First-principles data

When LaY2Mg3Ir2Pt (Amm2) is calculated with r2SCAN, the V_zz(Y) is 3.16 ×10²¹ V/m² and the Y quadrupolar asymmetry parameter η_Q is 0.86.
We ran r2SCAN+rVV10 on Ti(0001) on KMgF3(110) (cubic perovskite structure) (remark: this method failed a lab check: a work of adhesion's change between two substrates) and found that its ideal work of separation (W_sep) is 1.09 J m⁻², its W_adh (upper limit 2 × metal surface energy) is 1.09 J m⁻² and its equilibrium wetting angle θ_eq is 123 degrees.
When MnPtAl (P63/mmc, #194) is calculated with r2SCAN, the magnitude of the Mn spin magnetic moment with spin-orbit coupling is 3.95 μB and the total spin magnetization with SOC is 3.97 μB per formula unit.
We ran r2SCAN+rVV10 on MgTe (I4/m, #87) and found that its m_h (∥ ab) is 3.1 m₀ and its hole effective mass along c is 0.36 m₀.